Reported measurements

Experiments find that Ce4Sb3 (I-43d, Th3P4 type, high-temperature value, above magnetic transition, zero field) has a Sommerfeld coefficient of 640 mJ/(mol K²). Experiment gives CoSe2 (polycrystal) a Sommerfeld coefficient of 11 mJ/(mol K²). Experiments find that La (α) has a Sommerfeld coefficient of 10 mJ/(mol K²). Experiments find that Li0.9Mo6O17 has a Sommerfeld coefficient of 6 mJ/(mol K²). Experiments find that Mo (natural isotopic composition, calorimetric) has a Sommerfeld coefficient of 1.7 mJ/(mol K²). Experiment gives CeAl3 (C_el/T below 0.1 K) a Sommerfeld coefficient of 1600 mJ/(mol K²). Experiments find that UAs2 (powder) has a Sommerfeld coefficient of 5.7 mJ/(mol K²). Experiments find that NbC0.845 (Fm-3m, B1, disordered) has a Sommerfeld coefficient of 2.3 mJ/(mol K²).